Meep, on r²SCAN run on monoclinic Hf3CuSi3 (C2/m, No. 12), gap: HSE06 finished: mask's difference in best focus between two pitches = 6.2 nm, contrast of the mask's dense lines = 94.8 %
r²SCAN+rVV10 with HSE06 band edges run on Pm-3m Ti3InN(110) on P63/mmc MoS2(0001) (remark: this method failed a lab check: a barrier's change between two metals on one substrate) finished: electron barrier = 0.71 eV, hole barrier = 0.74 eV
r²SCAN+rVV10 run on Pt2Te3(0001)/BaGeO3(001) (remark: this method failed a lab check: work of separation) finished: work of separation = 0.341 J/m²
r²SCAN run on WCoB (Pnma) finished: states at the Fermi level per eV per atom of its element (W 5d) = 0.21, states at the Fermi level per eV per atom of its element (Co 3d) = 0.33, states at the Fermi level per eV per atom of its element (B 2p) = 0.033
r²SCAN run on V7Cr (I4/mmm), +3% biaxial strain in the (001) plane, other dimensions held finished: lowest optical phonon at the zone centre (negative if imaginary) = 134.2 cm⁻¹
r²SCAN run on tetragonal Mg4RhPt3 (I4/mmm, No. 139) finished: interband ε2 (0.5 eV) = 56, interband ε2 (0.75 eV) = 47, interband ε2 (1 eV) = 43, interband ε2 (1.25 eV) = 32, interband ε2 (1.5 eV) = 26, interband ε2 (2 eV) = 18
r²SCAN run on CrB-type NdGa finished: mean Bader basin volume (Nd) = 24.1 Å³, mean Bader basin volume (Ga) = 28.7 Å³
r²SCAN run on rhombohedral Mg2MnCr3S8 (R-3m, No. 166) finished: rms displacement at 298 K (S, c) = 0.095 Å, rms displacement at 298 K (S, perpendicular to c) = 0.093 Å
r²SCAN run on α-lithium aluminum oxide (R-3m, No. 166) finished: density = 3.42 g/cm³, cohesive energy = 5.68 eV/atom [experiment: density 3.4 g/cm³ (α, theoretical density)]
HSE06 run on Sr2YIrO6 (P21/c) finished: electron mass in the lightest direction = 0.80 m_e, electron mass in the heaviest direction = 1.7 m_e, electron density of states mass = 0.65 m_e, effective density of conduction states at 300 K = 1.3e+19 per cm³, hole mass = 3.8 m_e, hole mass in the lightest direction = 2.9 m_e
HSE06 run on cuspidine-type Pr4Ga2O9 (remark: 4f levels left out) finished: calculated least direct gap = 5.15 eV
r²SCAN run on CrAu6In (P4/mmm) finished: bulk modulus = 131 GPa
r²SCAN run on tetragonal Ti2SiGeO8 (I-4m2, No. 119) finished: volume = 10.1 Å³/atom
r²SCAN run on hexagonal Au2InSb (P-6m2, No. 187) finished: bulk modulus = 90 GPa
r²SCAN run on orthorhombic ScRhPdPt (Pmmm, No. 47) (remark: metallic, and in good metals electrons carry most of the heat) finished: electronic thermal conductivity by Wiedemann Franz at 300 K = 43 W/(m K), bulk over shear modulus = 2.30, longitudinal sound speed = 5.02 km/s, transverse sound speed = 2.63 km/s, mean sound speed = 2.94 km/s, Debye temperature = 352 K, minimum lattice thermal conductivity = 0.92 W/(m K)
r²SCAN+rVV10 run on monoclinic C7H10CuF6NS2 (C2/c, No. 15) finished: energy above hull = 305 meV/atom, cohesive energy = 4.21 eV/atom, density = 2.02 g/cm³
r²SCAN run on tetragonal Mn3GeN (I4/mcm, No. 140) finished: mean interband ε2 from 800 to 2500 nm = 30
r²SCAN run on Zr–Au–Ni–Si amorphous alloy (65 at.% Zr, 13 at.% Au, 12 at.% Ni and 10 at.% Si) (remark: a learned potential made the glass) finished: density = 7.90 g/cm³
r²SCAN run on BaAg2Al (P63/mmc) finished: mean Bader charge (Ba) = 1.25 e, mean Bader charge (Ag) = -0.97 e, mean Bader charge (Al) = 0.70 e
r²SCAN run on monoclinic In8AsP3Sb4 (C2, No. 5) finished: electron effective mass = 0.02 m_e
r²SCAN run on orthorhombic La2Rh (Cmcm, No. 63) finished: permittivity at 633 nm (ε1) = -4.7, permittivity at 633 nm (ε2) = 15
r²SCAN run on monoclinic PdAu2Sn6 (C2/m, No. 12) finished: formation energy = -0.08 eV/atom
r²SCAN run on orthorhombic Ru5Ir3 (Pmm2, No. 25) (remark: metallic, and in good metals electrons carry most of the heat) finished: bulk over shear modulus = 1.92, longitudinal sound speed = 6.08 km/s, transverse sound speed = 3.37 km/s, mean sound speed = 3.75 km/s, Debye temperature = 466 K, minimum lattice thermal conductivity = 1.2 W/(m K)
r²SCAN run on monoclinic Ca2HfTiO6 (P2_1/c, No. 14), at 600 K finished: lattice thermal conductivity within one 100 nm grain (a) = 2.2 W/(m K), lattice thermal conductivity within one 100 nm grain (b) = 2.1 W/(m K), lattice thermal conductivity within one 100 nm grain (c) = 2.1 W/(m K)